| compound | space group | method | result |
|---|---|---|---|
| PrAlO3 | Pm-3m | DFT-PBEsol | unit-cell volume (5 atoms) 51.90 Å³; volume per atom 10.38 Å³ |
| CsCl-type InRh | Pm-3m | DFT-PBE | unit-cell volume 34.35 Å³; number of formula units Z 1 |
| GeBi2STe3 | Imm2 | DFT-PBE | unit-cell volume 465.5 Å³; number of atoms in the cell 14; volume per atom 33.25 Å³ |
| KTaS3 | Pna21 | r2SCAN+rVV10 | unit-cell volume (Z = 4) 496.6 Å³ |
| RhPd4Au | C2/m | DFT-r2SCAN | unit-cell volume (Z = 4) 365.8 Å³; volume per atom 15.24 Å³ |
| Si3Sb4 | P63/m | PET-OMat-S (machine-learned potential) | unit-cell volume (Z = 2) 461.5 Å³ |
| YTeF | P4/nmm | DFT-PBEsol | unit-cell volume (Z = 2) 119.2 Å³ |
| Ba2BiInS5 | Cmc21 | vdW-DF2 | unit-cell volume (36 atoms) 1081 Å³ |
| K5NaCl6 | C2/m | r2SCAN+rVV10 | unit-cell volume (24 atoms) 691.7 Å³ |
| Gd2CuO4 | I4/mmm | DFT-PBE | unit-cell volume (Z = 2) 183.3 Å³; volume per atom 13.09 Å³ |
| Na3NbO4 | P63mc | DFT-r2SCAN | unit-cell volume (Z = 2) 251.0 Å³ |
| Zr2Si3C3Sn2 | R3m | PET-OMat-S (machine-learned potential) | unit-cell volume (hexagonal axes) 501.4 Å³; number of formula units Z 3 |
| Ta2O5 | Cmmm | MACE-MPA-0 (machine-learned potential) | unit-cell volume (14 atoms) 198.8 Å³ |
| MgAl2HfO6 | Imm2 | DFT-PBEsol | unit-cell volume (Z = 2) 189.5 Å³ |
| ZrS2 | R-3m | HSE06+D3 | unit-cell volume (hexagonal axes) 422.8 Å³; number of atoms in the cell 18 |
| Al2Sc5N7 | I-4m2 | PW91 | unit-cell volume 376.5 Å³; number of atoms in the cell 28 |
| Ta4FeCo | I422 | DFT-HSE06 | unit-cell volume (12 atoms) 183.6 Å³ |
| Na2S | P63/mmc | MACE-MPA-0+D3(BJ) (machine-learned potential) | unit-cell volume 116.1 Å³; number of formula units Z 2 |
| Ca4CdPb2 | R-3m | DFT-r2SCAN | unit-cell volume (hexagonal axes, 21 atoms) 676.6 Å³; volume per atom 32.22 Å³ |
| Fe3Co3Si2 | R3m | DFT-r2SCAN | unit-cell volume (hexagonal axes) 260.4 Å³; number of atoms in the cell 24 |
| CuTaN2 | I41/amd | TM | unit-cell volume (16 atoms) 175.6 Å³; volume per atom 10.98 Å³ |
| Ta3Pt | Pm-3n | DFT (LDA) | unit-cell volume 132.3 Å³; number of formula units Z 2 |
| ordered Ba0.5Sr0.5TiO3 | Cm | MACE-MPA-0 (machine-learned potential) | unit-cell volume (20 atoms) 258.0 Å³; volume per atom 12.90 Å³ |
| In4Ga2Te3Se3 | Cm | r2SCAN+D3(BJ) | unit-cell volume (Z = 2) 740.9 Å³; volume per atom 30.87 Å³ |
| CuAgCdSnS4 | I-4 | DFT-r2SCAN | unit-cell volume 364.5 Å³; number of atoms in the cell 16 |
| LuIrH | P4/mmm | r2SCAN+rVV10 | unit-cell volume (3 atoms) 39.45 Å³ |
| MnZn | Pm-3m | DFT-PBE | unit-cell volume (2 atoms) 26.92 Å³ |
| tetragonal TlInTe2 | I4/mcm | DFT (LDA) | unit-cell volume (16 atoms) 485.4 Å³; volume per atom 30.34 Å³ |
| Sc2IrO5 | Cmcm | DFT-r2SCAN | unit-cell volume (32 atoms) 412.8 Å³ |
| Bi2WO7 | C2 | r2SCAN+rVV10 | unit-cell volume (Z = 16) 2210 Å³ |
| SrZn2N2 | P-3m1 | DFT-r2SCAN | unit-cell volume (5 atoms) 67.45 Å³ |
| Pt2CuAl4 | I4/mmm | EAM (force field) | unit-cell volume (Z = 2) 208.4 Å³ |